RhSr2 in P-3m1, trigonal by DFT-r2SCAN => volume of the unit cell 114.4 Å³, number of formula units Z 1
Sn4Ag in Ccce, orthorhombic by MACE-MPA-0 (machine-learned potential) => unit cell volume 528.6 Å³, number of formula units Z 4
AuMnSc2C in P4/mmm, tetragonal by DFT-r2SCAN => cell volume (Z = 1) 79.90 Å³, volume per atom 15.98 Å³
HgSnGeO in R3m by DFT-r2SCAN => cell volume V (hexagonal axes, Z = 3) 287.1 Å³, volume per atom 23.93 Å³
Ni3Sn2Bi2 in C2/m by DFT-PBEsol => volume of the conventional unit cell (Z = 2) 265.0 Å³, volume per atom 18.93 Å³
PtPd6Fe in P4/mmm, tetragonal by DFT-PBEsol => unit cell volume 114.4 Å³, number of atoms in the cell 8, volume per atom 14.31 Å³
CuIr2Hf in P4/mmm, tetragonal by optPBE-vdW => unit cell volume 61.34 Å³, number of atoms in the cell 4, volume per atom 15.33 Å³
TiN by PET-OMAD-S (machine-learned potential) => unit-cell volume 74.24 Å³, number of formula units Z 4
NaSi in P3m1, trigonal by vdW-DF-cx => conventional cell volume (Z = 2) 105.6 Å³
Ti2MnO6 in Pnnm, orthorhombic by r2SCAN+U => conventional cell volume (18 atoms) 181.3 Å³
NbAlMn2O6 in R3, rhombohedral by r2SCAN+U => unit-cell volume (hexagonal axes) 326.4 Å³, number of atoms in the cell 30
Al4RuOs in C2/m, monoclinic by DFT-PBEsol => unit cell volume 164.8 Å³, number of atoms in the cell 12, volume per atom 13.73 Å³
La4Te3 in R-3m by HSE12s => unit cell volume (hexagonal axes, Z = 3) 759.3 Å³
CoBaNaH6 in F-43m, cubic by DFT-PBEsol => volume of the unit cell 421.6 Å³, number of formula units Z 4
AlGe in Pmma, orthorhombic by DFT-r2SCAN => cell volume (80 atoms) 1557 Å³
FeTlF4 in P2_1/c, monoclinic by DFT-PBE => conventional cell volume 196.6 Å³, number of atoms in the cell 12
matlockite-type SrFBr in P4/nmm by PET-OMat-S (machine-learned potential) => unit cell volume (6 atoms) 136.3 Å³
cubic TiBaO3 by CHGNet 0.3.0 (machine-learned potential) => unit-cell volume 65.75 Å³, number of formula units Z 1
BaPdSiGe2 in I4mm by DFT (LDA) => volume of the conventional unit cell (10 atoms) 200.3 Å³, volume per atom 20.03 Å³
AlTc2Hf in Fm-3m, cubic by DFT-PBEsol => volume of the conventional unit cell 245.0 Å³, number of atoms in the cell 16
NiCoIrW in Pmmm, orthorhombic by DFT (LDA) => conventional cell volume 48.64 Å³, number of formula units Z 1
WTiGe4 in F222, orthorhombic by r2SCAN+SOC => cell volume (24 atoms) 372.4 Å³, volume per atom 15.51 Å³
W4Mo in R-3m by DFT-PBEsol => unit cell volume (hexagonal axes) 234.3 Å³, number of formula units Z 3
Zn3CaO4 in Pm-3m, cubic by DFT-r2SCAN => unit cell volume 86.08 Å³, number of atoms in the cell 8, volume per atom 10.76 Å³
Ga3PAsSb in Imm2, orthorhombic by r2SCAN+SOC => unit-cell volume 285.2 Å³, number of formula units Z 2
Mg3SrGeN4 in Cm, monoclinic by DFT-r2SCAN => volume of the conventional unit cell (Z = 2) 236.2 Å³, volume per atom 13.12 Å³
Bi2Ca3Ba3SbH3 in R32, rhombohedral by MACE-MPA-0 (machine-learned potential) => unit cell volume (hexagonal axes, Z = 3) 1065 Å³
AlGa2SbSe3 in Cm, monoclinic by r2SCAN+rVV10 => volume of the unit cell 357.6 Å³, number of atoms in the cell 14
In7PAs6 in R3 by GFN1-xTB (tight binding) => cell volume (hexagonal axes) 1170 Å³, number of formula units Z 3
Mg3Ir2P2 in Cmcm by DFT-r2SCAN => unit cell volume 456.1 Å³, number of atoms in the cell 28
Y2Ag2TeS3 in Cm by DFT-PBEsol => unit-cell volume (16 atoms) 361.3 Å³
PbCdBa in P6_3/mmc, hexagonal by DFT-HSE06 => volume of the unit cell 215.8 Å³, number of atoms in the cell 6